First-principles data

* Y2BC2 (I4/mmm): r²SCAN reflectance at a wavelength of 450 nm 27 %, reflectance at a wavelength of 550 nm 38 %, reflectance at a wavelength of 633 nm 39 %, reflectance at a wavelength of 650 nm 39 %
* rhombohedral Rh₁₀BP₄ (R-3m): r²SCAN reflectance at a wavelength of 450 nm 52 %, reflectance at a wavelength of 550 nm 49 %, reflectance at a wavelength of 633 nm 51 %, reflectance at a wavelength of 650 nm 53 %
* orthorhombic CoNi₅ (Cmmm): r²SCAN reflectance at a wavelength of 450 nm 68 %, reflectance at a wavelength of 550 nm 67 %, reflectance at a wavelength of 633 nm 67 %, reflectance at a wavelength of 650 nm 68 %
* orthorhombic nickel trialuminide (Cmcm): r²SCAN reflectance at a wavelength of 450 nm 62 %, reflectance at a wavelength of 550 nm 60 %, reflectance at a wavelength of 633 nm 65 %, reflectance at a wavelength of 650 nm 66 %
* orthorhombic YRuGe (Pnma): r²SCAN reflectance at a wavelength of 450 nm 46 %, reflectance at a wavelength of 550 nm 45 %, reflectance at a wavelength of 633 nm 47 %, reflectance at a wavelength of 650 nm 49 %
* orthorhombic Y₂Mg₇ (Cmcm): r²SCAN reflectance at a wavelength of 450 nm 62 %, reflectance at a wavelength of 550 nm 66 %, reflectance at a wavelength of 633 nm 70 %, reflectance at a wavelength of 650 nm 70 %
* rhombohedral Ti₆VIn (R-3m): r²SCAN reflectance at a wavelength of 450 nm 49 %, reflectance at a wavelength of 550 nm 50 %, reflectance at a wavelength of 633 nm 51 %, reflectance at a wavelength of 650 nm 51 %
* Zr3P2 (Pnma): r²SCAN reflectance at a wavelength of 450 nm 43 %, reflectance at a wavelength of 550 nm 47 %, reflectance at a wavelength of 633 nm 52 %, reflectance at a wavelength of 650 nm 52 %
* Mg2NiZn2 (C2/c): r²SCAN reflectance at a wavelength of 450 nm 68 %, reflectance at a wavelength of 550 nm 66 %, reflectance at a wavelength of 633 nm 66 %, reflectance at a wavelength of 650 nm 67 %
* BiNiSe (P3m1): r²SCAN+rVV10 reflectance at a wavelength of 450 nm 59 %, reflectance at a wavelength of 550 nm 62 %, reflectance at a wavelength of 633 nm 55 %, reflectance at a wavelength of 650 nm 54 %
* orthorhombic LaPd₂Au (Pmma): r²SCAN reflectance at a wavelength of 450 nm 47 %, reflectance at a wavelength of 550 nm 50 %, reflectance at a wavelength of 633 nm 55 %, reflectance at a wavelength of 650 nm 55 %
* orthorhombic BaSr₃Ir (Cmcm): r²SCAN+rVV10 reflectance at a wavelength of 450 nm 45 %, reflectance at a wavelength of 550 nm 47 %, reflectance at a wavelength of 633 nm 47 %, reflectance at a wavelength of 650 nm 47 %
* tetragonal VNi₂Cu (P4/mmm): r²SCAN reflectance at a wavelength of 450 nm 63 %, reflectance at a wavelength of 550 nm 59 %, reflectance at a wavelength of 633 nm 61 %, reflectance at a wavelength of 650 nm 61 %
* monoclinic Ta₄In (C2/m): r²SCAN reflectance at a wavelength of 450 nm 52 %, reflectance at a wavelength of 550 nm 54 %, reflectance at a wavelength of 633 nm 55 %, reflectance at a wavelength of 650 nm 56 %
* rhombohedral Pb₂SbBr (R-3m): r²SCAN+rVV10 reflectance at a wavelength of 450 nm 57 %, reflectance at a wavelength of 550 nm 54 %, reflectance at a wavelength of 633 nm 51 %, reflectance at a wavelength of 650 nm 51 %
* tetragonal SrPtZnGe₂ (I-4m2): r²SCAN reflectance at a wavelength of 450 nm 52 %, reflectance at a wavelength of 550 nm 43 %, reflectance at a wavelength of 633 nm 39 %, reflectance at a wavelength of 650 nm 38 %